DFT results

crystal, symmetry, functional, result
RhTa8, "I4/mmm, No. 139", r2SCAN, bare Drude plasma energy 5.13 eV; minimum Drude plasma frequency over polarization directions 4.26 eV; energy of the lowest plasmon mode 22.25 eV; plasmonic figure of merit −ε′/ε″ at 633 nm 0.36; solar absorptance of an opaque sample 34 %; visible light transmission (VLT) through a 10 nm film 21 %
Sb2Se, "Cmm2, No. 35", r²SCAN+rVV10, bare Drude plasma energy 5.64 eV; minimum Drude plasma frequency over polarization directions 4.05 eV; energy of the lowest plasmon mode 16.29 eV; plasmonic figure of merit −ε′/ε″ at 633 nm 0.13; solar absorptance of an opaque sample 31 %; visible light transmission (VLT) through a 10 nm film 15 %
Ti2Ni3Rh3, Pmmm, r2SCAN, bare Drude plasma energy 4.04 eV; minimum Drude plasma frequency over polarization directions 3.42 eV; energy of the lowest plasmon mode 10.40 eV; solar absorptance of an opaque sample 37 %; visible light transmission (VLT) through a 10 nm film 7 %; spectral width of the indefinite-permittivity range 0.00 eV
ordered Ta0.25Nb0.75Mn, "P4/mmm, No. 123", r2SCAN, bare Drude plasma energy 4.87 eV; minimum Drude plasma frequency over polarization directions 4.56 eV; energy of the lowest plasmon mode 10.99 eV; solar absorptance of an opaque sample 41 %; visible light transmission (VLT) through a 10 nm film 9 %; spectral width of the indefinite-permittivity range 0.00 eV
CCaCuMn, "P4/nmm, No. 129", r2SCAN, bare Drude plasma energy 3.29 eV; minimum Drude plasma frequency over polarization directions 1.96 eV; energy of the lowest plasmon mode 11.44 eV; plasmonic figure of merit −ε′/ε″ at 633 nm 0.21; solar absorptance of an opaque sample 49 %; visible light transmission (VLT) through a 10 nm film 40 %
Au2CaSc, "P4/mmm, No. 123", r2SCAN, bare Drude plasma energy 5.54 eV; minimum Drude plasma frequency over polarization directions 5.03 eV; energy of the lowest plasmon mode 11.49 eV; plasmonic figure of merit −ε′/ε″ at 633 nm 0.34; solar absorptance of an opaque sample 38 %; visible light transmission (VLT) through a 10 nm film 47 %
LaMg4Zn, P-62m, r2SCAN, bare Drude plasma energy 3.00 eV; minimum Drude plasma frequency over polarization directions 2.08 eV; energy of the lowest plasmon mode 11.16 eV; plasmonic figure of merit −ε′/ε″ at 633 nm 0.63; solar absorptance of an opaque sample 32 %; visible light transmission (VLT) through a 10 nm film 23 %
CeH2PbRh, "P63/mmc, No. 194", r2SCAN, bare Drude plasma energy 3.21 eV; minimum Drude plasma frequency over polarization directions 2.71 eV; energy of the lowest plasmon mode 13.11 eV; solar absorptance of an opaque sample 54 %; visible light transmission (VLT) through a 10 nm film 47 %; spectral width of the indefinite-permittivity range 0.00 eV
MgCu2Al5, Immm, r2SCAN, bare Drude plasma energy 6.60 eV; minimum Drude plasma frequency over polarization directions 5.89 eV; energy of the lowest plasmon mode 15.05 eV; plasmonic figure of merit −ε′/ε″ at 633 nm 0.70; solar absorptance of an opaque sample 23 %; visible light transmission (VLT) through a 10 nm film 10 %
Mg5Ga4Sn, P4/mmm, r2SCAN, bare Drude plasma energy 9.47 eV; minimum Drude plasma frequency over polarization directions 7.90 eV; energy of the lowest plasmon mode 13.09 eV; plasmonic figure of merit −ε′/ε″ at 633 nm 1.2; solar absorptance of an opaque sample 16 %; visible light transmission (VLT) through a 10 nm film 21 %
CaLa2Te4Y, "P2/m, No. 10", r²SCAN+rVV10, bare Drude plasma energy 3.99 eV; minimum Drude plasma frequency over polarization directions 3.75 eV; energy of the lowest plasmon mode 14.67 eV; solar absorptance of an opaque sample 57 %; visible light transmission (VLT) through a 10 nm film 80 %; spectral width of the indefinite-permittivity range 0.00 eV
YPd2Si, Pnma, r2SCAN, bare Drude plasma energy 2.48 eV; minimum Drude plasma frequency over polarization directions 1.93 eV; energy of the lowest plasmon mode 15.17 eV; solar absorptance of an opaque sample 46 %; visible light transmission (VLT) through a 10 nm film 25 %; spectral width of the indefinite-permittivity range 0.00 eV
Al3AuIrNiZr3, "P-6, No. 174", r2SCAN, bare Drude plasma energy 3.03 eV; minimum Drude plasma frequency over polarization directions 0.71 eV; energy of the lowest plasmon mode 16.24 eV; solar absorptance of an opaque sample 43 %; visible light transmission (VLT) through a 10 nm film 19 %; spectral width of the indefinite-permittivity range 0.25 eV
GeIrTi, "P-62c, No. 190", r2SCAN, bare Drude plasma energy 1.57 eV; minimum Drude plasma frequency over polarization directions 1.26 eV; energy of the lowest plasmon mode 19.57 eV; solar absorptance of an opaque sample 46 %; visible light transmission (VLT) through a 10 nm film 17 %; spectral width of the indefinite-permittivity range 0.00 eV
Ag2AuGa, Pnma, r2SCAN, bare Drude plasma energy 5.90 eV; minimum Drude plasma frequency over polarization directions 5.39 eV; plasmonic figure of merit −ε′/ε″ at 633 nm 1.0; solar absorptance of an opaque sample 23 %; visible light transmission (VLT) through a 10 nm film 28 %; spectral width of the indefinite-permittivity range 0.00 eV
CuMgSr2Zn2, "Ibam, No. 72", r2SCAN, bare Drude plasma energy 3.53 eV; minimum Drude plasma frequency over polarization directions 2.32 eV; energy of the lowest plasmon mode 9.82 eV; plasmonic figure of merit −ε′/ε″ at 633 nm 0.58; solar absorptance of an opaque sample 34 %; visible light transmission (VLT) through a 10 nm film 31 %
NbV4W5, P4/mmm, r2SCAN, bare Drude plasma energy 7.04 eV; minimum Drude plasma frequency over polarization directions 6.09 eV; plasmonic figure of merit −ε′/ε″ at 633 nm 0.05; solar absorptance of an opaque sample 35 %; visible light transmission (VLT) through a 10 nm film 18 %; spectral width of the indefinite-permittivity range 0.00 eV
AuCa2Ga5, "Cmcm, No. 63", r2SCAN, bare Drude plasma energy 3.85 eV; minimum Drude plasma frequency over polarization directions 2.90 eV; energy of the lowest plasmon mode 12.72 eV; plasmonic figure of merit −ε′/ε″ at 633 nm 0.24; solar absorptance of an opaque sample 37 %; visible light transmission (VLT) through a 10 nm film 18 %
Cu3Ag2Au2, C2/m, r2SCAN, bare Drude plasma energy 7.88 eV; minimum Drude plasma frequency over polarization directions 7.64 eV; plasmonic figure of merit −ε′/ε″ at 633 nm 2.0; solar absorptance of an opaque sample 20 %; visible light transmission (VLT) through a 10 nm film 46 %; spectral width of the indefinite-permittivity range 0.00 eV
AgAl2Cu, "Cmcm, No. 63", r2SCAN, bare Drude plasma energy 5.46 eV; minimum Drude plasma frequency over polarization directions 4.99 eV; energy of the lowest plasmon mode 14.82 eV; plasmonic figure of merit −ε′/ε″ at 633 nm 0.36; solar absorptance of an opaque sample 28 %; visible light transmission (VLT) through a 10 nm film 10 %
CuO3Rh, "Cmmm, No. 65", r²SCAN+U, bare Drude plasma energy 1.72 eV; minimum Drude plasma frequency over polarization directions 1.26 eV; energy of the lowest plasmon mode 10.63 eV; solar absorptance of an opaque sample 66 %; visible light transmission (VLT) through a 10 nm film 54 %; spectral width of the indefinite-permittivity range 0.00 eV
Sc4Pd2Cu3, C2/m, r2SCAN, bare Drude plasma energy 3.81 eV; minimum Drude plasma frequency over polarization directions 3.60 eV; energy of the lowest plasmon mode 12.17 eV; plasmonic figure of merit −ε′/ε″ at 633 nm 0.39; solar absorptance of an opaque sample 43 %; visible light transmission (VLT) through a 10 nm film 43 %
AuGeSrZn2, "I4mm, No. 107", r2SCAN, bare Drude plasma energy 5.42 eV; minimum Drude plasma frequency over polarization directions 4.88 eV; energy of the lowest plasmon mode 12.42 eV; solar absorptance of an opaque sample 44 %; visible light transmission (VLT) through a 10 nm film 22 %; spectral width of the indefinite-permittivity range 0.00 eV
Hf3NiIr2GaAl2, Amm2, r2SCAN, bare Drude plasma energy 2.03 eV; minimum Drude plasma frequency over polarization directions 1.05 eV; energy of the lowest plasmon mode 17.54 eV; solar absorptance of an opaque sample 46 %; visible light transmission (VLT) through a 10 nm film 23 %; spectral width of the indefinite-permittivity range 0.00 eV
Ni12P7Ti2, "P-6, No. 174", r2SCAN, bare Drude plasma energy 1.36 eV; minimum Drude plasma frequency over polarization directions 1.18 eV; energy of the lowest plasmon mode 20.81 eV; solar absorptance of an opaque sample 45 %; visible light transmission (VLT) through a 10 nm film 28 %; spectral width of the indefinite-permittivity range 0.00 eV
AgBaGaSn2, "I-4m2, No. 119", r2SCAN, bare Drude plasma energy 3.25 eV; minimum Drude plasma frequency over polarization directions 2.75 eV; energy of the lowest plasmon mode 11.37 eV; solar absorptance of an opaque sample 42 %; visible light transmission (VLT) through a 10 nm film 19 %; spectral width of the indefinite-permittivity range 0.00 eV
Au4BiCa3, "R-3m, No. 166", r2SCAN, bare Drude plasma energy 3.41 eV; minimum Drude plasma frequency over polarization directions 3.13 eV; energy of the lowest plasmon mode 11.40 eV; plasmonic figure of merit −ε′/ε″ at 633 nm 0.19; solar absorptance of an opaque sample 38 %; visible light transmission (VLT) through a 10 nm film 23 %
Ba2Zn6Sn3, P-62m, r2SCAN, bare Drude plasma energy 2.63 eV; minimum Drude plasma frequency over polarization directions 1.91 eV; energy of the lowest plasmon mode 11.31 eV; interband threshold energy Eib 0.38 eV; solar absorptance of an opaque sample 46 %; visible light transmission (VLT) through a 10 nm film 15 %
BiInMg3, "Cmcm, No. 63", r²SCAN+rVV10, bare Drude plasma energy 4.78 eV; minimum Drude plasma frequency over polarization directions 4.14 eV; energy of the lowest plasmon mode 12.56 eV; plasmonic figure of merit −ε′/ε″ at 633 nm 0.64; solar absorptance of an opaque sample 29 %; visible light transmission (VLT) through a 10 nm film 17 %
BiGa3, "P4mm, No. 99", r2SCAN, bare Drude plasma energy 7.32 eV; minimum Drude plasma frequency over polarization directions 6.53 eV; energy of the lowest plasmon mode 13.90 eV; plasmonic figure of merit −ε′/ε″ at 633 nm 0.46; solar absorptance of an opaque sample 23 %; visible light transmission (VLT) through a 10 nm film 8 %
ThAs, Fm-3m, r²SCAN+rVV10, bare Drude plasma energy 5.39 eV; energy of the lowest plasmon mode 12.41 eV; solar absorptance of an opaque sample 52 %; visible light transmission (VLT) through a 10 nm film 66 %; average interband contribution to Im(ε) in the 800–2500 nm range 6.0
TbPtSn, Pnma, r2SCAN, bare Drude plasma energy 3.80 eV; minimum Drude plasma frequency over polarization directions 3.07 eV; energy of the lowest plasmon mode 14.17 eV; solar absorptance of an opaque sample 49 %; visible light transmission (VLT) through a 10 nm film 36 %; spectral width of the indefinite-permittivity range 0.00 eV